| crystal | symmetry | functional | result |
|---|---|---|---|
| intermetallic TaNb4 | I4/m | PET-MAD-S 1.6 (machine-learned potential) | unit cell volume 182.3 Å³; number of formula units Z 2 |
| In4Bi | P-3m1 | HISS | unit cell volume 138.6 Å³; number of formula units Z 1 |
| BaHI | P4/nmm | r2SCAN+rVV10 | unit cell volume (Z = 2) 170.8 Å³ |
| C10H10FN2O2V | C2/c | r2SCAN+rVV10 | unit cell volume (104 atoms) 999.4 Å³ |
| TiSi3C4 | P3m1 | PET-OMAD-S (machine-learned potential) | unit cell volume (Z = 1) 87.93 Å³ |
| Rb4OCl2 | I4/mmm | DFT-LDA | unit cell volume 434.0 Å³; number of atoms in the cell 14 |
| KPbTa2O6 | Fm-3m | DFT-LDA | unit cell volume (Z = 4) 504.8 Å³; volume per atom 12.62 Å³ |
| iron copper platinum boride (Fe2CuPtB4) | Pm | MACE-MPA-0 (machine-learned potential) | unit cell volume (8 atoms) 71.19 Å³; volume per atom 8.899 Å³ |
| GaAl3AsSb3 | Cm | GGA-PBEsol | unit cell volume 440.1 Å³; number of formula units Z 2 |
| Ag2CdGeTe2Se2 | C2 | MS0 | unit cell volume (16 atoms) 461.3 Å³ |
| zirconium niobium carbide (ZrNbC2) | C2/m | r²SCAN | unit cell volume (Z = 4) 193.3 Å³ |
| MgPdAgIn | F-43m | MACE-MPA-0 (machine-learned potential) | unit cell volume (16 atoms) 287.9 Å³ |